Computed values

r²SCAN+rVV10 predicts that Sc2CoAgSn2 (P3m1) has a bulk modulus B of 85 GPa. DFT-r2SCAN predicts that Ti8NbMo2 (C2/m, No. 12) has a stiffness coefficient c11 of 167 GPa, a stiffness coefficient c12 of 106 GPa, a stiffness coefficient c13 of 106 GPa, a stiffness coefficient c22 of 158 GPa, a stiffness coefficient c23 of 106 GPa and a stiffness coefficient c33 of 155 GPa. r²SCAN+rVV10 predicts that Bi2MnS4 (Fd-3m) (at 300 K) has a frequency ω at which the normalized cumulative κ_L of 100 nm grains reaches 50% of 42 cm^-1 and a frequency ω at which the normalized cumulative κ_L of 100 nm grains reaches 90% of 89 cm^-1. r²SCAN+rVV10 predicts that Ba2MnAu3Sb4 (P-4m2, No. 115) has a density of states at the Fermi level with spin-orbit coupling of 0.15 per eV per atom. Boltzmann equation in r²SCAN gives Sr6HfSe8 (Fm-3m, No. 225) a r2SCAN BTE coherent share of κ_lat at 300 K of 7.66 %, a κ_ph anisotropy ratio (max/min, 300 K, r2SCAN-BTE) of 1.00, a lowest directional κ_L at 300 K (r2SCAN, phonon BTE) of 3.34 W m-1 K-1, a r2SCAN BTE mode-averaged phonon linewidth normalized by frequency at 300 K of 1.06 %, an isotropic average of the lattice thermal conductivity tensor at 300 K (Boltzmann transport, r2SCAN meta-GGA) of 3.34 W m-1 K-1 and a mean phonon thermal conductivity κ_ph at 300 K and 20 nm grain size calculated with the r2SCAN functional of 1.61 W m-1 K-1. DFT-r2SCAN predicts that Ti10Hg7N6 (P-6m2, No. 187) has a net magnetic moment μ of 0.0 μB/atom. DFT-r2SCAN predicts that Y4AuZn2Al (R-3m, No. 166) has a mean interband ε″ (800–2500 nm) of 23. r²SCAN+rVV10 predicts that R-3m LiPb(01-12) on R-3m RbLaS2(10-14) has a shortest interfacial contact distance of 2.30 angstrom and an interfacial dipole of 1.11 eV.